crystal	symmetry	functional	remark	result
langasite-type Ba3Zn3(TeO6)(PO4)2	-	r2SCAN meta-GGA	signs depend on the cell's orientation	electrons' part of the Pockels coefficient (r11) 0.55 pm/V; electrons' part of the Pockels coefficient (r41) 0.00 pm/V
hexagonal BaYSi4N7	P6_3mc	r2SCAN meta-GGA	signs depend on the cell's orientation	electrons' part of the Pockels coefficient (r33) 1.07 pm/V; electrons' part of the Pockels coefficient (r13) -0.48 pm/V; electrons' part of the Pockels coefficient (r51) -0.48 pm/V
orthorhombic Al4CO4 (aluminum tetraoxycarbide)	Cmc2_1	r2SCAN meta-GGA	signs depend on the cell's orientation	electrons' part of the Pockels coefficient (r33) 0.51 pm/V; electrons' part of the Pockels coefficient (r23) -0.02 pm/V
rhombohedral Cd5SeS4	R3m	r2SCAN and r2SCAN+rVV10	signs depend on the cell's orientation	electrons' part of the Pockels coefficient (r33) -2.65 pm/V; electrons' part of the Pockels coefficient (r22) 1.77 pm/V; electrons' part of the Pockels coefficient (r13) 1.10 pm/V; electrons' part of the Pockels coefficient (r51) 1.10 pm/V
tetragonal AgAlSiTe4	I-4	r2SCAN and r2SCAN+rVV10	signs depend on the cell's orientation	electrons' part of the Pockels coefficient (r41) -3.95 pm/V; electrons' part of the Pockels coefficient (r63) -3.96 pm/V; electrons' part of the Pockels coefficient (r51) 1.52 pm/V; electrons' part of the Pockels coefficient (r13) 1.53 pm/V
orthorhombic Sr2C3	Fdd2	r2SCAN meta-GGA	signs depend on the cell's orientation	electrons' part of the Pockels coefficient (r33) 3.13 pm/V; electrons' part of the Pockels coefficient (r42) 2.84 pm/V; electrons' part of the Pockels coefficient (r23) 2.33 pm/V; electrons' part of the Pockels coefficient (r13) 0.45 pm/V; electrons' part of the Pockels coefficient (r51) 0.68 pm/V
monoclinic Na2S4O6·2H2O	C2	r2SCAN meta-GGA	signs depend on the cell's orientation	electrons' part of the Pockels coefficient (r43) 0.18 pm/V; electrons' part of the Pockels coefficient (r63) 0.18 pm/V; electrons' part of the Pockels coefficient (r41) 0.19 pm/V; electrons' part of the Pockels coefficient (r12) 0.08 pm/V; electrons' part of the Pockels coefficient (r32) 0.18 pm/V; electrons' part of the Pockels coefficient (r61) 0.07 pm/V
tetragonal Y2CrO6	I-42m	r2SCAN meta-GGA	signs depend on the cell's orientation	electrons' part of the Pockels coefficient (r63) 0.03 pm/V; electrons' part of the Pockels coefficient (r41) 0.03 pm/V
orthorhombic SiO2 (silicon dioxide)	Cmc2_1	r2SCAN meta-GGA	signs depend on the cell's orientation	electrons' part of the Pockels coefficient (r13) -0.02 pm/V; electrons' part of the Pockels coefficient (r42) 0.12 pm/V; electrons' part of the Pockels coefficient (r33) -0.11 pm/V; electrons' part of the Pockels coefficient (r51) -0.02 pm/V; electrons' part of the Pockels coefficient (r23) 0.12 pm/V
tetragonal La2AgCuO2Te2	P-4m2	r2SCAN meta-GGA	signs depend on the cell's orientation	electrons' part of the Pockels coefficient (r13) 0.03 pm/V; electrons' part of the Pockels coefficient (r51) 0.04 pm/V
orthorhombic CdBeS2	Pna2_1	r2SCAN meta-GGA	signs depend on the cell's orientation	electrons' part of the Pockels coefficient (r33) 1.60 pm/V; electrons' part of the Pockels coefficient (r23) -0.81 pm/V; electrons' part of the Pockels coefficient (r42) -0.81 pm/V; electrons' part of the Pockels coefficient (r51) -0.43 pm/V; electrons' part of the Pockels coefficient (r13) -0.45 pm/V
cubic In7AlP8	F-43m	r2SCAN and r2SCAN+rVV10	signs depend on the cell's orientation	electrons' part of the Pockels coefficient (r41) 2.59 pm/V